Cu3Au (111)/ZrO2 (101) (tetragonal zirconia type) interface / r²SCAN+rVV10 (remark: this method failed a lab check: a work of adhesion's change between two substrates) / ideal work of separation 0.83 J m-2 / effective work of adhesion min(W_sep, 2γ_metal) 0.83 J m-2 / contact angle θ 119 degrees
Pca21 HfO2(100) on R-3m GeSb2Te4(0001) / r²SCAN+rVV10 / ideal work of separation 0.34 J m-2 / shortest interatomic distance across the interface 3.04 angstrom / interface dipole (ID) 0.71 eV
ZrS2 (0001) [P-3m1] deposited on ZrO2 (111) [Fm-3m], fit 2 / r²SCAN+rVV10 / ideal work of separation 0.312 J m-2 / shortest interatomic distance across the interface 2.91 angstrom / interface dipole (ID) 0.106 eV
P-3m1 SnS2(0001) on P212121 BaGeO3(001) / r²SCAN+rVV10 / ideal work of separation 0.28 J m-2 / shortest interatomic distance across the interface 3.01 angstrom / interface dipole (ID) 0.34 eV
PbBrF (001) [P4/nmm] deposited on PtP2 (100) [Pa-3] / r²SCAN+rVV10 / ideal work of separation 0.61 J m-2 / shortest interatomic distance across the interface 2.74 angstrom / interface dipole (ID) -0.03 eV
InSb (110) [F-43m] deposited on Si3Ge (112) [P-4m2] [diamond structure (110)] / r²SCAN+rVV10 / ideal work of separation 1.39 J m-2 / shortest interatomic distance across the interface 2.56 angstrom / interface dipole (ID) -0.631 eV
P-62m CaAgP(10-10) on P-3m1 CaZn2P2(0001) / r²SCAN+rVV10 / ideal work of separation 1.54 J m-2 / shortest interatomic distance across the interface 2.37 angstrom
V2C (010) [Pbcn] deposited on B (10-11) [R-3m] / r²SCAN+rVV10 (remark: this method failed a lab check: work of separation) / ideal work of separation 5.00 J m-2
P63/mmc Hf(10-10) on Pmn21 Cu3AsS4(110) / r²SCAN+rVV10 (remark: this method failed a lab check: work of separation) / ideal work of separation 4.59 J m-2
Pd (111)/W-terminated CuAl2-type W2B (001) interface / r²SCAN+rVV10 (remark: this method failed its lab check) / ideal work of separation 5.67 J m-2 / effective work of adhesion min(W_sep, 2γ_metal) 3.78 J m-2 / contact angle θ 0 degrees
NiPS3 (001) [C2/m] deposited on TbPO4 (110) [I4_1/amd] / r²SCAN+rVV10 / ideal work of separation 0.344 J m-2 / shortest interatomic distance across the interface 2.94 angstrom / interface dipole (ID) -0.152 eV
BaB2Se6 (001) [Cmce] deposited on RbNdS2 (10-11) [R-3m] / r²SCAN+rVV10 / ideal work of separation 0.21 J m-2 / shortest interatomic distance across the interface 3.42 angstrom / interface dipole (ID) 0.60 eV
CoAl (100) [Pm-3m] deposited on AgAlTe2 (103) [I-42d], fit 2 / r²SCAN+rVV10 (remark: this method failed a lab check: work of separation) / ideal work of separation 3.27 J m-2
Bi2Al4O9 (100) [Pbam] deposited on Al2O3 (100) [C2/m] / r²SCAN+rVV10 / ideal work of separation 0.179 J m-2 / shortest interatomic distance across the interface 3.08 angstrom / interface dipole (ID) 0.0300 eV
MgMoO4 (110) [C2/m] deposited on BaO2 (110) [I4/mmm] / r²SCAN+rVV10 / ideal work of separation 0.58 J m-2 / shortest interatomic distance across the interface 2.08 angstrom / interface dipole (ID) 1.39 eV
HoNiSb (110) [F-43m] deposited on MoTe2 (0001) [P6_3/mmc] / r²SCAN+rVV10 / ideal work of separation 0.776 J m-2 / shortest interatomic distance across the interface 2.51 angstrom / interface dipole (ID) -0.500 eV